TiRhCu (I4mm), neutral O interstitial, 27-atom cell, from the pure elements | DFT-LDA (remark: doubtful: it includes the strain energy of another functional's geometry) | formation enthalpy: -2.46 eV
chalcopyrite BeGeAs2, Ni incorporated on the Ge sublattice, in the growth limit that most favours this defect | r2SCAN with HSE06 band edges | formation energy (EF = Eg/2): 1.52 eV
NiLaSi (P21/c) | r²SCAN | volume: 20.1 Å³/atom
Sc8As4S3 (C2/m) | GGA-PBEsol | bulk elastic modulus: 90 GPa
Nd3Ti3O8Se2 (P21/m) | r2SCAN+U | average atomic basin volume of neodymium from Bader analysis: 17.2 Å³ | average atomic basin volume of titanium from Bader analysis: 7.6 Å³ | average atomic basin volume of oxygen from Bader analysis: 13.5 Å³ | average atomic basin volume of selenium from Bader analysis: 32.0 Å³
GaIn3La2 (Fmmm) | r²SCAN | worst-axis ρ0λ: 31.0 ×10⁻¹⁶ Ω m²
MgCd3Te4 (P3m1), +2% uniaxial strain along [1-100], other dimensions held | RS-DDH | theoretical min. direct gap: 1.811 eV
AlGa2P3 (P3m1) | r²SCAN | lowest Γ-point phonon frequency excluding acoustic modes (imaginary reported as negative): 52.90 1/cm
Zn4O(AsO4)2 (P21/c), Cl on O's site, site 4e at 0.49 0.17 0.01 | r2SCAN with HSE06 band edges | E(+/-) - E_VBM: 3.50 eV
AlIrTi (P-62m) | r²SCAN | magnitude of e²qQ/h at the Al site: 8.14 MHz | highest pure quadrupole resonance frequency of aluminum: 2.38 MHz
Zr2BiO2 (I4/mmm) | r²SCAN (remark: metallic, and in good metals electrons carry most of the heat) | B/G: 1.98 | compressional wave velocity: 5.25 km/s | speed of sound (transverse waves): 2.89 km/s | Debye-averaged speed of sound: 3.22 km/s | Debye temperature θD: 378 K | κ_min: 0.95 W/(m K)
PMCA SnZnCu2Se4 | rev-vdW-DF2 | formation enthalpy: -0.37 eV/atom [expt.: SnZnCu2Se4 (I-4): formation enthalpy -391.91 kJ/mol (298 K, calorimetry from elements)]
Re3Cs3S4I4 (Fm-3m) | r2SCAN+rVV10 | minimum Re–S interatomic distance: 2.41 angstrom | minimum Re–I interatomic distance: 2.79 angstrom | minimum Cs–S interatomic distance: 3.61 angstrom | minimum S–I interatomic distance: 3.90 angstrom
Mo7Nb (P4/mmm), under an applied pressure of 20 GPa | HSE | theoretical band gap: 0.00 eV
Zn2Rh3Ge (Cmmm) | r²SCAN | bare Drude plasma energy: 4.84 eV | minimum principal-axis bare plasma energy ħω_p,min: 4.70 eV | lowest volume plasmon energy Ep: 19.12 eV | solar absorptivity of the opaque material: 46 % | luminous transmittance of a 10 nm thick film: 24 % | width of the photon-energy range with hyperbolic dispersion: 0.00 eV
C20H18F4N2NiO6 (P-1) | r2SCAN+rVV10 | elastic stiffness C24: 5.2 GPa | elastic stiffness C25: -10.7 GPa | elastic stiffness C26: -5.8 GPa | elastic stiffness C34: 7.9 GPa | elastic stiffness C35: -12.7 GPa | elastic stiffness C36: -5.4 GPa